Simulation summary

When Ti2O [I4_1/amd, no. 141] is calculated with r2SCAN meta-GGA, the unit-cell volume (Z = 4) is 147.0 Å³ and the volume per atom is 12.25 Å³.
We ran vdW-DF-cx on Hf2ZrS6 [R-3] and found that its unit-cell volume (hexagonal axes, 27 atoms) is 580.9 Å³.